Calculated properties

## Ta2NbIr (P4/mmm)
PET-OMat-S (machine-learned potential) results
lowest optical-branch frequency at the BZ center (negative for an imaginary mode): 101.2 1/cm